Computed values

Ra2LaTaO6 (space group C2/m) was studied in r2SCAN, harmonic, where its ratio of the lowest phonon gap's upper edge to its lower (1 if there is no gap) by r2SCAN equals 1.14, its zero-point energy by r2SCAN equals 46.6 meV per atom, its vibrational entropy at 298 K by r2SCAN equals 300 J/(mol K) and its harmonic heat capacity at 298 K by r2SCAN equals 213 J/(mol K).
LiOH (space group #142) was studied in r2SCAN, harmonic, where its ratio of the lowest phonon gap's upper edge to its lower (1 if there is no gap) by r2SCAN equals 3.82, its zero-point energy by r2SCAN equals 151.0 meV per atom and its vibrational entropy at 298 K by r2SCAN equals 36.6 J/(mol K). Experimentally, LiOH (tetragonal, P4/nmm) has a standard entropy of 42.8 J/(mol K) (298 K).
Within r2SCAN, harmonic, ordered NaBeAs0.5P0.5 (space group #187) is found to have a ratio of the lowest phonon gap's upper edge to its lower (1 if there is no gap) by r2SCAN of 1.31, a zero-point energy by r2SCAN of 53.1 meV per atom and a vibrational entropy at 298 K by r2SCAN of 73.8 J/(mol K).
B2 SrS was studied in r2SCAN, harmonic, where its ratio of the lowest phonon gap's upper edge to its lower (1 if there is no gap) by r2SCAN equals 1, its top of the phonon spectrum by r2SCAN equals 272 cm⁻¹, its frequency of the lowest optical phonon at the zone's centre by r2SCAN (negative if imaginary) equals 125 cm⁻¹, its harmonic heat capacity at 298 K by r2SCAN equals 47.8 J/(mol K), its mean frequency of Sr's vibrations by r2SCAN equals 100 cm⁻¹ and its root-mean-square displacement of Sr along one axis at 298 K by r2SCAN equals 0.140 Å. In the lab, SrS (Fm-3m) shows a heat capacity of 48.7 J/(mol K) (298 K).
Within r2SCAN, harmonic, sodium lithium gold sulfide (Na2Li3AuS3) (space group #12) (element: Au) is found to have a ratio of the lowest phonon gap's upper edge to its lower (1 if there is no gap) by r2SCAN of 1, a zero-point energy by r2SCAN of 41.0 meV per atom, a vibrational entropy at 298 K by r2SCAN of 254.7 J/(mol K), a mean frequency of Au's vibrations by r2SCAN of 76 cm⁻¹, a mean force constant of Au by r2SCAN of 118 N/m and a root-mean-square displacement of Au along one axis at 0 K by r2SCAN of 0.0388 Å.
Cs2K2CdP2 (space group R-3m) (element: K) was studied in r2SCAN+rVV10, harmonic, where its ratio of the lowest phonon gap's upper edge to its lower (1 if there is no gap) by r2SCAN equals 1.12, its zero-point energy by r2SCAN equals 20.2 meV per atom, its vibrational entropy at 298 K by r2SCAN equals 330.4 J/(mol K), its mean frequency of K's vibrations by r2SCAN equals 92 cm⁻¹, its mean force constant of K by r2SCAN equals 22 N/m and its root-mean-square displacement of K along one axis at 0 K by r2SCAN equals 0.0732 Å.
Within r2SCAN, harmonic, strontium samarium beryllium oxide (SrSm2BeO5) (space group #17) is found to have a ratio of the lowest phonon gap's upper edge to its lower (1 if there is no gap) by r2SCAN of 1.03, a zero-point energy by r2SCAN of 62.9 meV per atom and a vibrational entropy at 298 K by r2SCAN of 194.4 J/(mol K).
RbNaCu2O4 (space group Pmmn) was studied in r2SCAN+rVV10, harmonic, where its ratio of the lowest phonon gap's upper edge to its lower (1 if there is no gap) by r2SCAN equals 1.27, its zero-point energy by r2SCAN equals 60.2 meV per atom and its vibrational entropy at 298 K by r2SCAN equals 192.8 J/(mol K).
Th(BH4)4 (space group #121) was studied in r2SCAN+rVV10, harmonic, where its ratio of the lowest phonon gap's upper edge to its lower (1 if there is no gap) by r2SCAN equals 1.22, its zero-point energy by r2SCAN equals 212.0 meV per atom, its vibrational entropy at 298 K by r2SCAN equals 164 J/(mol K) and its harmonic heat capacity at 298 K by r2SCAN equals 187 J/(mol K).
Within r2SCAN, harmonic, lithium platinum hydride (LiPtH) (space group #123) (element: H) is found to have a ratio of the lowest phonon gap's upper edge to its lower (1 if there is no gap) by r2SCAN of 1.89, a zero-point energy by r2SCAN of 91.3 meV per atom, a vibrational entropy at 298 K by r2SCAN of 59.1 J/(mol K), a mean frequency of H's vibrations by r2SCAN of 994 cm⁻¹, a mean force constant of H by r2SCAN of 63 N/m and a root-mean-square displacement of H along one axis at 0 K by r2SCAN of 0.1357 Å.
rubidium sodium gadolinium chloride (Rb2NaGdCl6) (space group #87) was studied in harmonic phonons (r2SCAN+rVV10, with PBEsol's Born charges), where its ratio of the lowest phonon gap's upper edge to its lower (1 if there is no gap) by r2SCAN equals 1.08, its zero-point energy by r2SCAN equals 23.0 meV per atom, its vibrational entropy at 298 K by r2SCAN equals 441 J/(mol K) and its harmonic heat capacity at 298 K by r2SCAN equals 240 J/(mol K).
Within r2SCAN, harmonic, zinc beryllium nitride (ZnBe2N2) (space group #164) is found to have a ratio of the lowest phonon gap's upper edge to its lower (1 if there is no gap) by r2SCAN of 1, a zero-point energy by r2SCAN of 92.5 meV per atom, a vibrational entropy at 298 K by r2SCAN of 65.5 J/(mol K) and a harmonic heat capacity at 298 K by r2SCAN of 78.0 J/(mol K).